1. Cs2NbVBr6 (Pmma): r2SCAN+U+rVV10 total magnetic moment per formula unit 0.00 μB
2. SnCoFe$_2$ (F-43m): DFT-r2SCAN net magnetic moment per f.u. 6.4 μ_B
3. NbGdO$_4$ (P2/c): mTASK (remark: other calculations of this phase find no net moment) net magnetic moment per f.u. 7.00 μ_B
4. LiTh2N3 (R-3m): DFT-r2SCAN total spin moment 0.00 μB per formula unit
5. Pt$_9$MnNa$_2$Si$_5$ (C2): DFT-r2SCAN magnetic moment 0.00 μB/formula unit
6. BiEu$_2$Sb$_2$ (Immm): DFT-HSE06 (remark: another spin order may be lower) total magnetic moment per formula unit 13.76 μB
7. SiTe2 (Fdd2): r2SCAN+rVV10 net moment 0.00 μB/formula unit
8. TlCdK (Imma): DFT-r2SCAN total magnetic moment 0.00 μB per formula unit